We ran r2SCAN on Fr3Zn2F8 in R-3m and found that its energy above hull (E_hull) is 84 meV/atom, its D(EF) is 0.74 per eV per atom, its unrenormalised electronic heat capacity coefficient is 22.5 mJ/(mol K²), its mass per unit volume is 5.63 g/cm3 and its formation enthalpy with spin-orbit coupling is -2.518 eV atom⁻¹.
When tetragonal Sr2LaAu2 in P4/mbm, No. 127 is calculated with r2SCAN, the energy above hull (E_hull) is 69 meV/atom, the crystal binding energy relative to isolated atoms is 3.52 eV atom⁻¹, the D(EF) is 0.89 per eV per atom, the unrenormalised electronic heat capacity coefficient is 10.50 mJ/(mol K²), the mass per unit volume is 7.52 g/cm3 and the formation enthalpy with spin-orbit coupling is -0.656 eV atom⁻¹.
We ran r2SCAN on orthorhombic GdCuSi2 in Cmcm, No. 63 and found that its energy above hull (E_hull) is 20 meV/atom, its crystal binding energy relative to isolated atoms is 4.93 eV atom⁻¹, its D(EF) is 0.22 per eV per atom, its unrenormalised electronic heat capacity coefficient is 2.08 mJ/(mol K²) and its mass per unit volume is 6.75 g/cm3.
When La2RuPt3Ga4 in P-4m2 is calculated with r2SCAN, the energy above hull (E_hull) is 0.0 meV/atom, the crystal binding energy relative to isolated atoms is 5.23 eV atom⁻¹, the D(EF) is 0.48 per eV per atom, the unrenormalised electronic heat capacity coefficient is 11.2 mJ/(mol K²), the mass per unit volume is 10.7 g/cm3 and the formation enthalpy with spin-orbit coupling is -0.964 eV atom⁻¹.
We ran r2SCAN on Sc3Ir2Pd in P4/mmm and found that its energy above hull (E_hull) is 7 meV/atom, its crystal binding energy relative to isolated atoms is 6.13 eV atom⁻¹, its D(EF) is 0.35 per eV per atom, its unrenormalised electronic heat capacity coefficient is 4.98 mJ/(mol K²), its mass per unit volume is 10.19 g/cm3 and its formation enthalpy with spin-orbit coupling is -1.046 eV atom⁻¹.
When orthorhombic CaLa3Zn3 in Cmmm, No. 65 is calculated with r2SCAN, the energy above hull (E_hull) is 63 meV/atom, the crystal binding energy relative to isolated atoms is 2.84 eV atom⁻¹, the D(EF) is 0.74 per eV per atom, the unrenormalised electronic heat capacity coefficient is 12.18 mJ/(mol K²) and the mass per unit volume is 5.51 g/cm3.
We ran r2SCAN+rVV10 on CsMnPaSe3 in Cmcm and found that its energy above hull (E_hull) is 6 meV/atom, its crystal binding energy relative to isolated atoms is 4.61 eV atom⁻¹, its D(EF) is 0.13 per eV per atom, its unrenormalised electronic heat capacity coefficient is 1.86 mJ/(mol K²), its mass per unit volume is 6.03 g/cm3 and its formation enthalpy with spin-orbit coupling is -1.410 eV atom⁻¹.
When orthorhombic Hf2ZrNi2AuZn3 in Amm2, No. 38 is calculated with r2SCAN, the energy above hull (E_hull) is 10 meV/atom, the crystal binding energy relative to isolated atoms is 4.41 eV atom⁻¹, the D(EF) is 0.56 per eV per atom, the unrenormalised electronic heat capacity coefficient is 11.79 mJ/(mol K²), the mass per unit volume is 11 g/cm3 and the formation enthalpy with spin-orbit coupling is -0.473 eV atom⁻¹.
When tetragonal Ta2Al in I41/amd, No. 141 is calculated with r2SCAN, the energy above hull (E_hull) is 81 meV/atom, the crystal binding energy relative to isolated atoms is 6.72 eV atom⁻¹, the D(EF) is 0.32 per eV per atom, the unrenormalised electronic heat capacity coefficient is 2.22 mJ/(mol K²), the mass per unit volume is 12.57 g/cm3 and the formation enthalpy with spin-orbit coupling is -0.226 eV atom⁻¹. Experimentally, Ta2Al (P42/mnm) has a density of 12.774 g/cm³ (X-ray) and a formation enthalpy of -34.2 kJ/mol, or -0.118 eV/atom (298 K, Knudsen effusion mass spectrometry).
We ran r2SCAN on SrNi2GeP in I4mm and found that its energy above hull (E_hull) is 24 meV/atom, its crystal binding energy relative to isolated atoms is 4.37 eV atom⁻¹, its D(EF) is 0.58 per eV per atom, its unrenormalised electronic heat capacity coefficient is 6.80 mJ/(mol K²) and its mass per unit volume is 6.05 g/cm3.
When monoclinic MnRuPt6 in C2/m, No. 12 is calculated with r2SCAN, the energy above hull (E_hull) is 63 meV/atom, the crystal binding energy relative to isolated atoms is 5.66 eV atom⁻¹, the D(EF) is 1.00 per eV per atom, the unrenormalised electronic heat capacity coefficient is 18.88 mJ/(mol K²), the mass per unit volume is 18.35 g/cm3 and the formation enthalpy with spin-orbit coupling is -0.202 eV atom⁻¹.
When Y2TaPd9 in P4/mmm is calculated with r2SCAN, the energy above hull (E_hull) is 0.0 meV/atom, the crystal binding energy relative to isolated atoms is 5.19 eV atom⁻¹, the D(EF) is 0.13 per eV per atom, the unrenormalised electronic heat capacity coefficient is 3.7 mJ/(mol K²), the mass per unit volume is 11.07 g/cm3 and the formation enthalpy with spin-orbit coupling is -0.762 eV atom⁻¹.
When tetragonal Co3Ga in I4/mmm, No. 139 is calculated with r2SCAN, the energy above hull (E_hull) is 49 meV/atom, the crystal binding energy relative to isolated atoms is 4.30 eV atom⁻¹, the D(EF) is 0.57 per eV per atom, the unrenormalised electronic heat capacity coefficient is 5.40 mJ/(mol K²) and the mass per unit volume is 8.84 g/cm3.
We ran r2SCAN on orthorhombic Zr2Cr3Si in Cmcm, No. 63 and found that its energy above hull (E_hull) is 208 meV/atom, its crystal binding energy relative to isolated atoms is 4.62 eV atom⁻¹, its D(EF) is 0.69 per eV per atom, its unrenormalised electronic heat capacity coefficient is 9.78 mJ/(mol K²) and its mass per unit volume is 6.20 g/cm3.
When monoclinic Y2C2Te in C2/c, No. 15 is calculated with r2SCAN, the energy above hull (E_hull) is 29 meV/atom, the crystal binding energy relative to isolated atoms is 6.07 eV atom⁻¹, the D(EF) is 0.20 per eV per atom, the unrenormalised electronic heat capacity coefficient is 2.40 mJ/(mol K²), the mass per unit volume is 5.41 g/cm3 and the formation enthalpy with spin-orbit coupling is -0.920 eV atom⁻¹.
When PdPtCuGa in F-43m is calculated with r2SCAN, the energy above hull (E_hull) is 24 meV/atom, the crystal binding energy relative to isolated atoms is 4.63 eV atom⁻¹, the D(EF) is 0.40 per eV per atom, the unrenormalised electronic heat capacity coefficient is 3.76 mJ/(mol K²), the mass per unit volume is 13.07 g/cm3 and the formation enthalpy with spin-orbit coupling is -0.480 eV atom⁻¹.
We ran r2SCAN on LaGd2Mg3CdIn2 in Amm2 and found that its energy above hull (E_hull) is 0.0 meV/atom, its crystal binding energy relative to isolated atoms is 3.00 eV atom⁻¹, its D(EF) is 0.43 per eV per atom, its unrenormalised electronic heat capacity coefficient is 9.18 mJ/(mol K²) and its mass per unit volume is 6.00 g/cm3.
We ran r2SCAN on tetragonal CaNi2P2 in P4/nmm, No. 129 and found that its energy above hull (E_hull) is 53 meV/atom, its crystal binding energy relative to isolated atoms is 4.51 eV atom⁻¹, its D(EF) is 0.59 per eV per atom, its unrenormalised electronic heat capacity coefficient is 6.90 mJ/(mol K²) and its mass per unit volume is 5.09 g/cm3.
When trigonal Rb3Na2ZnF9 in P-3m1, No. 164 is calculated with r2SCAN, the energy above hull (E_hull) is 34 meV/atom, the crystal binding energy relative to isolated atoms is 3.45 eV atom⁻¹, the D(EF) is 0.85 per eV per atom, the unrenormalised electronic heat capacity coefficient is 29.9 mJ/(mol K²) and the mass per unit volume is 3.88 g/cm3.
We ran r2SCAN on orthorhombic TiPt2Cu in Pmmn, No. 59 and found that its energy above hull (E_hull) is 17 meV/atom, its crystal binding energy relative to isolated atoms is 5.79 eV atom⁻¹, its D(EF) is 0.42 per eV per atom, its unrenormalised electronic heat capacity coefficient is 3.92 mJ/(mol K²), its mass per unit volume is 14.59 g/cm3 and its formation enthalpy with spin-orbit coupling is -0.787 eV atom⁻¹.
When hexagonal Hf4AlGeN2 in P-6m2, No. 187 is calculated with r2SCAN, the energy above hull (E_hull) is 114 meV/atom, the crystal binding energy relative to isolated atoms is 6.49 eV atom⁻¹, the D(EF) is 0.33 per eV per atom, the unrenormalised electronic heat capacity coefficient is 6.24 mJ/(mol K²), the mass per unit volume is 11.36 g/cm3 and the formation enthalpy with spin-orbit coupling is -1.178 eV atom⁻¹.
When rhombohedral TaNb2Mn9 in R-3m, No. 166 is calculated with r2SCAN, the energy above hull (E_hull) is 128 meV/atom, the crystal binding energy relative to isolated atoms is 4.07 eV atom⁻¹, the D(EF) is 0.75 per eV per atom, the unrenormalised electronic heat capacity coefficient is 21.1 mJ/(mol K²), the mass per unit volume is 8.35 g/cm3 and the formation enthalpy with spin-orbit coupling is 0.086 eV atom⁻¹.
We ran r2SCAN on YAg5Zn7 in Imm2 and found that its energy above hull (E_hull) is 101 meV/atom, its crystal binding energy relative to isolated atoms is 2.30 eV atom⁻¹, its D(EF) is 0.41 per eV per atom, its unrenormalised electronic heat capacity coefficient is 12.5 mJ/(mol K²) and its mass per unit volume is 8.14 g/cm3.
When tetragonal SrRhIrSi2 in I-4m2, No. 119 is calculated with r2SCAN, the energy above hull (E_hull) is 0.0 meV/atom, the crystal binding energy relative to isolated atoms is 5.72 eV atom⁻¹, the D(EF) is 0.24 per eV per atom, the unrenormalised electronic heat capacity coefficient is 2.85 mJ/(mol K²), the mass per unit volume is 8.14 g/cm3 and the formation enthalpy with spin-orbit coupling is -0.967 eV atom⁻¹.